Calculated properties

CuRuTaO₆ (Pc) by r2SCAN+U → mean Bader basin volume (Cu) 8.8 Å³, mean Bader basin volume (Ru) 9.8 Å³, mean Bader basin volume (Ta) 9.1 Å³, mean Bader basin volume (O) 11.9 Å³
CaBi2O4 (Pnma) by r²SCAN → mean Bader basin volume (Ca) 12.0 Å³, mean Bader basin volume (Bi) 20.7 Å³, mean Bader basin volume (O) 14.6 Å³
SrMg₄Pd (Pmma) by r²SCAN → mean Bader basin volume (Sr) 23.4 Å³, mean Bader basin volume (Mg) 17.7 Å³, mean Bader basin volume (Pd) 55.7 Å³
LiTlSrF₆ (P312) by r²SCAN → mean Bader basin volume (Li) 3.0 Å³, mean Bader basin volume (Tl) 15.0 Å³, mean Bader basin volume (Sr) 17.8 Å³, mean Bader basin volume (F) 16.6 Å³
HfCu₄ZnAl₂ (R3̄m) by r²SCAN → mean Bader basin volume (Hf) 14.1 Å³, mean Bader basin volume (Cu) 16.7 Å³, mean Bader basin volume (Zn) 12.4 Å³, mean Bader basin volume (Al) 8.9 Å³
TiTaCo₂ (Fm3̄m) by r²SCAN → mean Bader basin volume (Ti) 9.7 Å³, mean Bader basin volume (Ta) 15.4 Å³, mean Bader basin volume (Co) 15.2 Å³
PrH2 (Fm-3m) by r²SCAN → mean Bader basin volume (Pr) 22.4 Å³, mean Bader basin volume (H) 10.3 Å³
Ag3Sc3TiSe8 (R-3m) by r²SCAN → mean Bader basin volume (Ag) 19.6 Å³, mean Bader basin volume (Sc) 10.8 Å³, mean Bader basin volume (Ti) 9.9 Å³, mean Bader basin volume (Se) 30.2 Å³
CaPdCuGe₂ (I4̄m2) by r²SCAN → mean Bader basin volume (Ca) 13.8 Å³, mean Bader basin volume (Pd) 20.6 Å³, mean Bader basin volume (Cu) 15.2 Å³, mean Bader basin volume (Ge) 20.4 Å³
C₁₁H₉F₂NO₂ (P1̄) by r2SCAN+rVV10 → mean Bader basin volume (C) 9.2 Å³, mean Bader basin volume (H) 5.9 Å³, mean Bader basin volume (O) 15.8 Å³, mean Bader basin volume (N) 12.9 Å³, mean Bader basin volume (F) 16.0 Å³
CoRuSb₆ (C2/m) by r²SCAN → mean Bader basin volume (Co) 13.9 Å³, mean Bader basin volume (Ru) 19.7 Å³, mean Bader basin volume (Sb) 26.6 Å³
MnPd₂Cu₂Au (Pmc2₁) by r²SCAN → mean Bader basin volume (Mn) 10.9 Å³, mean Bader basin volume (Pd) 16.2 Å³, mean Bader basin volume (Cu) 11.7 Å³, mean Bader basin volume (Au) 18.8 Å³
Ti₆Al₂O (P3̄m1) by r²SCAN → mean Bader basin volume (Ti) 13.5 Å³, mean Bader basin volume (Al) 22.0 Å³, mean Bader basin volume (O) 9.8 Å³
SrCd₃O₄ (Cmmm) by r²SCAN → mean Bader basin volume (Sr) 15.0 Å³, mean Bader basin volume (Cd) 14.7 Å³, mean Bader basin volume (O) 13.1 Å³
Fe₂Pd₄Cu₃ (C2/m) by r²SCAN → mean Bader basin volume (Fe) 10.7 Å³, mean Bader basin volume (Pd) 15.9 Å³, mean Bader basin volume (Cu) 11.5 Å³
Cu₂ZnSiTeS₃ (Cm) by r²SCAN → mean Bader basin volume (Cu) 14.2 Å³, mean Bader basin volume (Zn) 14.0 Å³, mean Bader basin volume (Si) 8.6 Å³, mean Bader basin volume (Te) 33.2 Å³, mean Bader basin volume (S) 24.8 Å³
Ti5Sn2C3 (R-3m) by r²SCAN → mean Bader basin volume (Ti) 9.4 Å³, mean Bader basin volume (Sn) 25.7 Å³, mean Bader basin volume (C) 13.5 Å³
FePd₆Cu₅ (Cmmm) by r²SCAN → mean Bader basin volume (Fe) 10.2 Å³, mean Bader basin volume (Pd) 15.8 Å³, mean Bader basin volume (Cu) 11.0 Å³
KNiH9C2O10 (P-1) by r2SCAN+U → mean Bader basin volume (K) 19.4 Å³, mean Bader basin volume (Ni) 8.9 Å³, mean Bader basin volume (H) 1.6 Å³, mean Bader basin volume (C) 3.4 Å³, mean Bader basin volume (O) 15.6 Å³
Ag2CrO2(PO4) (C2/m) by r2SCAN+U → mean Bader basin volume (Ag) 18.4 Å³, mean Bader basin volume (Cr) 6.6 Å³, mean Bader basin volume (P) 2.8 Å³, mean Bader basin volume (O) 12.7 Å³
SrHfV₂O₈ (C2/m) by r²SCAN → mean Bader basin volume (Sr) 18.1 Å³, mean Bader basin volume (Hf) 10.0 Å³, mean Bader basin volume (V) 7.7 Å³, mean Bader basin volume (O) 17.3 Å³
Y₂Si (Cmcm) by r²SCAN → mean Bader basin volume (Y) 21.0 Å³, mean Bader basin volume (Si) 36.4 Å³
SrRh6Sn6 (Immm) by r²SCAN → mean Bader basin volume (Sr) 16.8 Å³, mean Bader basin volume (Rh) 18.3 Å³, mean Bader basin volume (Sn) 19.3 Å³
PrAuBi₂ (P4/nmm) by r2SCAN+rVV10 → mean Bader basin volume (Pr) 21.7 Å³, mean Bader basin volume (Au) 23.7 Å³, mean Bader basin volume (Bi) 31.4 Å³